Computed values

Formula & Space group & System & Theory & Result \\
\hline
CaBi2O6 & P-31m & - & DFT-r2SCAN & mean net atomic charge of Ca from Bader analysis 1.68 e; mean net atomic charge of Bi from Bader analysis 2.60 e; mean net atomic charge of O from Bader analysis -1.14 e \\
interface of β-Al0.25In0.25Ga1.5O3 with β-(Al0.125Ga0.875)2O3, pseudomorphic on β-Al0.5Ga1.5O3(−201) & - & - & a dielectric-dependent hybrid with spin–orbit coupling & conduction band offset E_c(β-(Al0.125Ga0.875)2O3) − E_c(β-Al0.25In0.25Ga1.5O3) 0.129 eV; theoretical band gap E_g of β-Al0.25In0.25Ga1.5O3 5.12 eV; theoretical band gap E_g of β-(Al0.125Ga0.875)2O3 5.36 eV \\
Ag5Mg4Zn & P4/mmm, #123 & - & DFT-r2SCAN & bare Drude plasma energy 8.18 eV; minimum unscreened plasma energy over polarizations 7.74 eV; lowest plasmon energy ħω_pl 8.05 eV; −Re(ε)/Im(ε) at a wavelength of 633 nm 0.45; fraction of incident sunlight absorbed by an opaque specimen 19 %; luminous transmittance T_lum for a 10 nm thin film 22 % \\
C14H10FNO2 & P21 & - & r2SCAN+rVV10 & m*_h,a 1.3 mₑ \\
BiCaLaTe & R3m, #160 & - & r2SCAN+rVV10 & centre of gravity of the occupied Bi 6p states with respect to the top of the valence band -1.16 eV; Te 5s electron count per atom (filled states) 1.7; centre of gravity of the occupied Te 5s states with respect to the top of the valence band -11.03 eV; Te 5p electron count per atom (filled states) 4.9; centre of gravity of the occupied Te 5p states with respect to the top of the valence band -2.71 eV \\
C2H3CuN4S & P21/c, #14 & - & r2SCAN+rVV10 & size of the S NMR quadrupolar coupling C_Q 35.8 MHz; highest NQR transition frequency for S 19.7 MHz \\
Ni9WZn2 & P4/mmm, #123 & - & DFT-r2SCAN & average atomic basin volume of tungsten from Bader analysis 13.1 Å³; average atomic basin volume of nickel from Bader analysis 11.1 Å³; average atomic basin volume of zinc from Bader analysis 10.6 Å³ \\
Sr3Y2P4 & I4/mmm & - & DFT-r2SCAN & theoretical band gap 0.0 eV \\
AuBaPdSn2 & P4/nmm, #129 & - & DFT-r2SCAN & Sn 5s electron count per atom (filled states) 1.6; centre of gravity of the occupied Sn 5s states with respect to the Fermi energy -7.34 eV; Sn 5p electron count per atom (filled states) 3.0; centre of gravity of the occupied Sn 5p states with respect to the Fermi energy -2.77 eV \\
AgAsBa & P63/mmc, #194 & inner-shell 3d5/2 electrons of As atoms & DFT-HSE06 & E_B referred to the valence-band maximum (VBM) 39.92 eV \\
Ag5Cu & P4/mmm, #123 & - & DFT-r2SCAN & imaginary part of the interband dielectric function at 3 eV 2.5; imaginary part of the interband dielectric function at 5 eV 4.0 \\
InTa4Se4S4 & F-43m & - & DFT-r2SCAN & η of the EFG at Se 0.00; principal component of the electric field gradient at the sulfur site -0.53 ×10²¹ V/m²; η of the EFG at S 0.00; size of the S NMR quadrupolar coupling C_Q 0.890 MHz; highest NQR transition frequency for S 0.445 MHz \\